{"formula": "Ba2SrIrSe6", "sg": "Fm-3m", "xc": "r2SCAN+SOC", "remark": "doubtful: a missing or small moment may come from starting with too little spin, or none", "calculated band gap [eV]": 0.0}
{"formula": "Ba2Hg3O14Pd7", "sg": "No. 12", "xc": "DFT (r2SCAN)", "elastic constant (C11) [GPa]": 139, "elastic constant (C12) [GPa]": 64.3, "elastic constant (C13) [GPa]": 93.0, "elastic constant (C22) [GPa]": 114, "elastic constant (C23) [GPa]": 102, "elastic constant (C33) [GPa]": 261}
{"formula": "F6MnPa", "sg": "No. 148", "xc": "r2SCAN+U shifted to the HSE06 gap", "refractive index at long wavelengths": 1.44, "electronic permittivity": 2.07, "refractive index at 589 nm": 1.45, "birefringence at long wavelengths": 0.001, "birefringence at 589 nm": 0.001, "Abbe number": 58}
{"formula": "O8Sr2Zr3", "sg": "No. 12", "case": "praseodymium-for-strontium substitution", "xc": "r2SCAN with HSE06 band edges", "remark": "further charges may be stable", "zero phonon line (hole capture at charge 0) [eV]": 4.87, "relaxation energy (hole capture at charge 0) [eV]": 0.96, "mean phonon energy (hole capture at charge 0) [meV]": 64, "lower bound on the Huang Rhys factor (hole capture at charge 0)": 15.0, "classical barrier to nonradiative capture (hole capture at charge 0) [eV]": 4.00, "emission peak if radiative (hole capture at charge 0) [eV]": 3.91}
{"formula": "Ba2OTe(001)/AlP(110) stack", "xc": "r2SCAN+rVV10 with HSE06 band edges", "valence offset (film less substrate) [eV]": 0.802, "conduction offset (film less substrate) [eV]": 0.953}
{"formula": "AgAsO4Sr", "sg": "No. 63", "case": "silver antisite on the strontium site, reservoirs: phases into which the host would decompose", "xc": "r2SCAN with HSE06 band edges", "remark": "further charges may be stable", "formation energy with Fermi level in mid gap [eV]": 0.19}
{"formula": "Cl2O11Pu2Te4", "sg": "No. 2", "xc": "DFT (r2SCAN)", "energy above hull [meV/atom]": 0.0, "cohesive energy [eV/atom]": 4.43, "density [g/cm³]": 5.84, "formation energy with spin-orbit coupling [eV/atom]": -1.830}
{"formula": "ordered In0.25Ga0.75As0.5Sb0.5", "sg": "No. 160", "case": "(11-20) plane strained biaxially by +3%", "xc": "DFT (r2SCAN)", "lowest optical phonon at the zone centre (negative if imaginary) [cm⁻¹]": 34.99}
{"formula": "Ag2Pd5Sc", "sg": "No. 139", "xc": "DFT (r2SCAN)", "formation energy [eV/atom]": -0.5}
{"formula": "CuMnTe3Y", "sg": "No. 63", "case": "evaluated at temperature T = 300 K", "xc": "r2SCAN+rVV10", "median free path (heat carriers) [nm]": 24, "median speed (heat carriers) [km/s]": 1.7, "median lifetime (heat carriers) [ps]": 13}
{"formula": "F2GaO6ScSe2", "sg": "No. 6", "xc": "DFT (PBEsol)", "lowest optical phonon at the zone centre (negative if imaginary) [cm⁻¹]": 43.82, "mean electronic relative permittivity": 3.605, "long-wavelength refractive index (mean over directions)": 1.899}
{"formula": "CdInPSe", "sg": "No. 160", "xc": "DFT (r2SCAN)", "powder d [pm/V]": 49.3, "largest d with pump and harmonic polarised alike [pm/V]": 72.1, "Miller ratio [pm/V]": 0.134}
{"formula": "F4LiTl3", "sg": "No. 31", "xc": "DFT (r2SCAN)", "electron mass (along a) [m_e]": 0.48, "electron mass (along b) [m_e]": 0.62, "electron mass (along c) [m_e]": 2.0}
{"formula": "BaF22Ru2Xe5", "sg": "No. 69", "xc": "DFT (r2SCAN)", "percent change of axes for 1 percent of volume (a)": 0.51, "percent change of axes for 1 percent of volume (b)": 0.30, "percent change of axes for 1 percent of volume (c)": 0.19}
{"formula": "Br6Rb2SnTl2", "sg": "No. 12", "xc": "r2SCAN+rVV10 shifted to the HSE06 gap", "onset of direct absorption at 1 per μm [eV]": 3.28, "calculated onset above band gap [eV]": 0.08, "onset of direct absorption at 10 per μm [eV]": 3.59, "direct absorption at 589 nm [per μm]": 0.00, "efficiency of an ideal solar cell 0.5 μm thick by direct absorption [%]": 2.3}
{"formula": "Sc4Ga3Sn", "sg": "Pmm2", "xc": "DFT (r2SCAN)", "absorption of a small sphere in water (400 to 700 nm) [μm²/μm³]": 18, "absorption of a small sphere in water (700 to 1350 nm) [μm²/μm³]": 7.4}